Simulation summary

HSE06+D3 predicts that Br2ICl (C2/m) (+1.5% biaxial strain in the (001) plane) has a maximum distance from Br to its first-shell neighbors of 2.711 angstrom and a relative change in the (001) interplanar spacing of -1.387 %. r²SCAN+rVV10 predicts that Cs3BaCe2S6 (C2/m) has a distance to the convex hull of 0.0 meV atom⁻¹, a cohesive energy (E_coh) of 4.68 eV/atom and a mass density of 4.32 g cm⁻³. r²SCAN+rVV10 gives hexagonal PtSb(10-10)/cubic Cu(100), coincidence cell 2 an ideal work of separation of 1.91 J/m2, a shortest nearest-neighbour distance across the interface of 2.45 angstrom and a work function of the film minus that of the substrate of 0.0932 eV. hybrid DFT (HSE06) predicts that Rb2Hg(SeO3)2 (R-3m) has a theoretical minimum direct energy gap of 3.76 eV, a theoretical Eg^SOC of 3.67 eV and a theoretical lowest direct bandgap including spin-orbit interaction of 3.71 eV.